formula; space group; case; theory; remark; result
CaB2O4; Imm2; ISPIN = 1; r2SCAN meta-GGA; -; calculated band-gap energy 6.6 eV
Ti2Ni4P3; Amm2; -; DFT (PBEsol); -; formation energy from the elements -1.0 eV per atom
AuSn3; Pm-3m; -; PET-OMAD-S (machine-learned potential); without LO-TO splitting; highest Γ-point phonon frequency 112 cm⁻¹
Ta4B3C2; Cmcm; -; DFT (PBE); -; "calculated density 13.58 g/cm³; energy relative to competing phases -11 meV per atom; cohesive energy of the solid 8.14 eV per atom; electronic density of states at the Fermi level N(EF) 0.17 per eV per atom"